Simulation summary

r2SCAN+rVV10 gives glassy Al0.66Hf0.28Si0.06O1.256N0.276 (remark: a learned potential made the glass) a density of 5.360 g/cm^3, an elastic modulus of 157.120 GPa, an average cation CN of 4.890, a bond length (mean) of 1.917 Å and an energy of formation of -2.960 eV per atom. r2SCAN predicts that trigonal Be17P7N3S2 [P321, no. 150] has a density of 2.36 g/cm^3 and an E_coh of 4.26 eV per atom. r2SCAN+rVV10 predicts that glassy 50GeO2-50PbO (mol%) (remark: a learned potential made the glass) has a density of 6.56 g/cm^3. r2SCAN+rVV10 predicts that trigonal In3Sb2 [P-3m1, no. 164] has a density of 7.00 g/cm^3, an E_coh of 2.63 eV per atom and a DOS at E_F of 0.473 per eV per atom. Measurements on Ga2O3 (corundum, R-3c) find a density of 6.44 g/cm³ (calculated from unit cell). Measurements on Ga2O3 (β, monoclinic, C2/m) find a cohesive energy of 4.9031 eV per atom (0 K). r2SCAN+rVV10 predicts that Ga2O3 [Pnma] has a density of 5.99 g/cm^3, a ΔE vs. competing phases of -366 meV/atom and an E_coh of 5.07 eV per atom. r2SCAN+rVV10 gives glassy Si23As17Te60 (remark: a learned potential made the glass) a density of 4.668 g/cm^3, an elastic modulus of 18.333 GPa, a mean coordination number ⟨r⟩ of 2.663, a bond length (mean) of 2.564 Å and an energy of formation of 0.045 eV per atom. r2SCAN predicts that tetragonal SrNi4Si [P4_2/mnm, no. 136] has a density of 6.33 g/cm^3, a ΔE vs. competing phases of 95 meV/atom, an E_coh of 4.42 eV per atom and a DOS at E_F of 0.58 per eV per atom. r2SCAN predicts that monoclinic ordered Ga0.25Al0.75N [Cm, no. 8] has a density of 4.03 g/cm^3, a ΔE vs. competing phases of 5 meV/atom and an E_coh of 5.48 eV per atom. r2SCAN gives tetragonal CuIn2AsSe2 [I-4m2, no. 119] a density of 5.622 g/cm^3, a mean nearest-neighbour distance of 2.530 Å, a unit cell dimension a of 4.212 Å, a c of 17.52 Å and an average distance from the Se site to its 4 nearest neighbors of 2.539 Å. r2SCAN gives Au5Cu [P-62m] a density of 17.38 g/cm^3, a mean nearest-neighbour distance of 2.820 Å, a unit cell dimension a of 4.937 Å, a c of 4.744 Å and an average distance from the Cu site to its 12 nearest neighbors of 2.859 Å. r2SCAN gives orthorhombic Rb2Bi [Pnma, no. 62] a density of 4.54 g/cm^3, a ΔE vs. competing phases of -1 meV/atom, an E_coh of 1.74 eV per atom and a DOS at E_F of 0.04 per eV per atom. r2SCAN+rVV10 predicts that amorphous Hf87Ti13 oxide (remark: a learned potential made the glass) has a density of 8.827 g/cm^3, an elastic modulus of 147.778 GPa, an average cation CN of 6.315, a bond length (mean) of 2.090 Å and an energy of formation of -3.678 eV per atom.